When LiCdZnInS4 (P2/m) is calculated with HSE06+D3, the calculated least direct gap is 2.58 eV, the calculated band gap with spin-orbit coupling is 2.57 eV, the density is 4.10 g/cm³ and the energy above competing phases is 89 meV/atom.
We ran r2SCAN+rVV10 on Ba2Ag3BiSb4 (P-4m2) and found that its interband ε2 (3 eV) is 13 and its interband ε2 (5 eV) is 6.5.
When TiCuAl4 (I4/mmm) is calculated with PET-MAD-S 1.6 (machine-learned potential), the energy of formation is 0.0 eV/atom.
When Cs5IrO6 (C2/m) is calculated with HSE, the sizes of the largest moments within atomic spheres (Ir) is 0.79 μB and the sizes of the largest moments within atomic spheres (O) is 0.23 μB.
We ran r2SCAN+rVV10 on CuSeS3 (P21) and found that its density is 3.78 g/cm³, its energy above competing phases is 174 meV/atom, its cohesive energy is 3.17 eV/atom and its states at Fermi level is 0.23 per eV per atom.
We ran GGA-PBEsol on L12 VPd3 and found that its density of states within about 0.4 eV of the Fermi level is 1.012 states/eV per atom, its spin polarisation near the Fermi level is 73.68 % and its largest spin moment on one atom is 1.237 μB.
When dicobalt silicide (Fm-3m) (-1% equibiaxial strain in (001)) is calculated with GGA-PBEsol, the density of states within about 0.2 eV of the Fermi level is 1.424 states/eV per atom, the mean Fermi velocity is 3.016 10⁵ m/s, the spin polarisation near the Fermi level is -35.46 %, the largest spin moment on one atom is 0.256 μB, the energy relative to the unstrained cell is 2.200 meV/atom and the mean in-plane stress, positive in tension is -3.058 GPa.
We ran r²SCAN on the (01-12) facet of LiFe6Ge4 (R-3m) (outermost layer a half layer of Li, subsurface Fe) and found that its surface energy is 1.3 J/m2.
We ran GGA-PBEsol on Au2CuIn (Fm-3m) (remark: without LO-TO splitting) and found that its top optical phonon is 148 cm-1.
When CsAuC2 (P42/mmc) is calculated with r²SCAN, the density is 4.930 g/cm³, the mean distance to the nearest neighbour is 1.979 Å, the lattice constant a is 5.181 Å, the lattice constant c is 8.881 Å and the mean distance from the Au site to its 2 nearest neighbours is 1.971 Å.
We ran r²SCAN on the (230) facet of Mg2InPN4 (Pmn21) and found that its surface energy is 1.6 J/m2.
When rutile RuO2(110) covered by fcc Al(110), coincidence cell 3 is calculated with r2SCAN+rVV10, the work of separation is 3.17 J/m², the shortest distance across is 1.74 Å and the contact potential is -1.35 eV.
When C on Si's site next to N on C's site in 3C-SiC (F-43m) is calculated with HSE, the transition level above valence band (+1/0) is 1.75 eV and the transition level below conduction band (+1/0) is 0.48 eV.
We ran PBEsol+DMFT at 600 K with a fixed double counting, paramagnetic on Fe2Pd3CuAl6 (Immm) (double counting: fixed, bands: pbesol, kelvin: 600) and found that its paramagnet's gap by DMFT is 0.0 eV, its mass enhancement by DMFT is 2.87, its electronic heat capacity coefficient γ by DMFT, per formula unit is 44.0 mJ/(mol K²), its paramagnet's largest lasting local moment along one axis by DMFT is 1.13 μB and its largest instantaneous local moment along one axis by DMFT is 1.89 μB.
We ran r²SCAN on the (011) surface of CuZn2(AsO4)2 (P-1) (ending in Zn over O, from the bulk band edges) and found that its surface electron affinity is 5.2 eV.
When MgZn2S3 (Imm2) is calculated with r²SCAN (remark: signs depend on the cell's orientation), the electrons' part of the Pockels coefficient (r13) is 1.05 pm/V, the electrons' part of the Pockels coefficient (r51) is 1.07 pm/V, the electrons' part of the Pockels coefficient (r23) is -1.01 pm/V, the electrons' part of the Pockels coefficient (r42) is -1.01 pm/V and the electrons' part of the Pockels coefficient (r33) is 0.08 pm/V.
We ran r²SCAN on Mg3Ti2O7 (Cmc21) and found that its strongest Raman line is 220 cm-1, its strongest Raman line percent of area is 12, its strongest Raman line efficiency is 320 ×10⁻⁹ per cm per sr, its total Raman efficiency is 2800 ×10⁻⁹ per cm per sr and its mean electronic permittivity is 4.68.
When CsSbS2 (P21/c) (based on the r²SCAN-rVV10 crystal structure) is calculated with G0W0@r2SCAN, the calculated least direct gap is 3.29 eV.
We ran r²SCAN on CrPd9Sb2 (P4/mmm) (remark: metallic, and in good metals electrons carry most of the heat) and found that its bulk over shear modulus is 2.92, its longitudinal sound speed is 4.63 km/s, its transverse sound speed is 2.25 km/s, its mean sound speed is 2.52 km/s, its Debye temperature is 300 K and its minimum lattice thermal conductivity is 0.81 W/(m K).
When MgSnAs2 (Cm) is calculated with r²SCAN, the mean distance from the Mg site to its 4 nearest neighbours is 2.587 Å.
We ran r²SCAN on Ag3Al5 (C2/m) and found that its shear modulus is 30.2 GPa, its Young's modulus is 82.2 GPa, its Poisson ratio is 0.36, its density is 5.80 g/cm³, its hydrostatic bulk modulus is 96.8 GPa and its universal anisotropy index is 1.3.
When Pb2AtBr3 (P3m1) is calculated with r2SCAN+rVV10, the mean Bader charge (Pb) is 1.11 e, the mean Bader charge (At) is -0.42 e and the mean Bader charge (Br) is -0.60 e.
We ran r2SCAN+rVV10 on Ba2PtBiN (P4/mmm) and found that its states at the Fermi level per eV per atom of its element (Ba 5d) is 0.13, its states at the Fermi level per eV per atom of its element (Pt 5d) is 0.30, its states at the Fermi level per eV per atom of its element (Bi 6s) is 0.009, its states at the Fermi level per eV per atom of its element (Bi 6p) is 0.33 and its states at the Fermi level per eV per atom of its element (N 2p) is 0.31.
When Rb2Zn2PAs (P-6m2) (lattice fixed to that of K2Zn2PAs) is calculated with M06-SX, the calculated band gap is 1.5 eV.